{"compound": "Na2Sr4CuZn3AlSi5", "space_group": "R3m", "method": "r2SCAN+rVV10", "density [g/cm3]": 3.75, "cohesive energy Ec [eV/atom]": 3.31, "density of states at the Fermi energy [per eV per atom]": 0.241}
{"compound": "Mg1 P1 Pb2 Sb1", "space_group": "Cmc21, orthorhombic", "method": "HSE06", "density [g/cm3]": 6.915, "mean NN distance [angstrom]": 2.768, "lattice constant a [angstrom]": 4.477, "b lattice parameter [angstrom]": 16.35, "unit-cell parameter c [angstrom]": 7.760, "average distance from the P site to its 6 nearest neighbors [angstrom]": 2.881}
{"compound": "O6 Sb1 Sc1 Ti1", "space_group": "P42nm, tetragonal", "method": "r2SCAN+rVV10", "density [g/cm3]": 5.09, "E_compound − E_competing phases [meV per atom]": 12, "cohesive energy Ec [eV/atom]": 6.09}
{"compound": "amorphous Ge14As7S60.8Se18.2", "method": "a learned potential", "density [g/cm3]": 2.763, "number density of atoms [atoms/nm³]": 33.776, "average coordination number": 2.353}
{"compound": "silver nickel fluoride Ag2NiF4", "space_group": "Pbam, orthorhombic", "method": "r2SCAN", "density [g/cm3]": 6.47, "E_compound − E_competing phases [meV per atom]": 0, "cohesive energy Ec [eV/atom]": 3.61}
{"compound": "melt-quenched amorphous Sb20Ge11Se51.1S17.9", "method": "a learned potential", "density [g/cm3]": 4.347, "number density of atoms [atoms/nm³]": 33.387}
{"compound": "chromium vanadium sulfide CrV2S6", "space_group": "C2/m, monoclinic", "method": "r2SCAN+D3(BJ)", "density [g/cm3]": 3.790, "mean NN distance [angstrom]": 2.278, "lattice constant a [angstrom]": 14.99, "b lattice parameter [angstrom]": 3.126, "unit-cell parameter c [angstrom]": 6.945, "cell angle beta (conventional cell) [degrees]": 111.2}
{"compound": "Zn6TcO8", "space_group": "Fm-3m", "method": "r2SCAN", "density [g/cm3]": 6.53, "E_compound − E_competing phases [meV per atom]": 128, "cohesive energy Ec [eV/atom]": 4.04}
{"compound": "intermetallic AgAuZn4", "space_group": "C2/m, monoclinic", "method": "r2SCAN", "density [g/cm3]": 10.4}
{"compound": "intermetallic LaPd2Ga2", "space_group": "P4/nmm, tetragonal", "method": "r2SCAN", "remark": "elastically unstable", "density [g/cm3]": 8.32}
{"compound": "zircon-type yttrium arsenate", "space_group": "I41/amd, tetragonal", "method": "r2SCAN", "density [g/cm3]": 4.81, "E_compound − E_competing phases [meV per atom]": -191, "cohesive energy Ec [eV/atom]": 5.68, "experiment": "density = 4.85 g/cm³ (chernovite (zircon type))"}
{"compound": "As1 Ca1 Na1 O4", "space_group": "Cmcm, orthorhombic", "method": "r2SCAN", "density [g/cm3]": 3.51, "E_compound − E_competing phases [meV per atom]": 23, "cohesive energy Ec [eV/atom]": 4.76}
{"compound": "amorphous Sr47Si37Ta16 oxide", "method": "a learned potential", "density [g/cm3]": 4.444, "number density of atoms [atoms/nm³]": 65.743, "mean cation co-ordination number": 5.699}
{"compound": "intermetallic Zr2Mo3Co", "space_group": "P63/mmc, hexagonal", "method": "r2SCAN", "density [g/cm3]": 8.52, "E_compound − E_competing phases [meV per atom]": 76, "cohesive energy Ec [eV/atom]": 5.59, "density of states at the Fermi energy [per eV per atom]": 0.81}
{"compound": "melt-quenched amorphous 45.1Al2O3-31.9La2O3-23ZnO (mol%)", "method": "r2SCAN+rVV10", "remark": "a learned potential made the glass", "density [g/cm3]": 4.743, "E-modulus [GPa]": 88.339, "mean number of nearest neighbours around a cation": 5.161, "bond length (mean) [angstrom]": 2.152, "ΔE_form [eV/atom]": -3.248}
{"compound": "Mg1 Sb2 Si1 Te6", "space_group": "P3, trigonal", "method": "r2SCAN+rVV10", "density [g/cm3]": 5.54, "E_compound − E_competing phases [meV per atom]": 47, "cohesive energy Ec [eV/atom]": 2.99, "density of states at the Fermi energy [per eV per atom]": 0.11}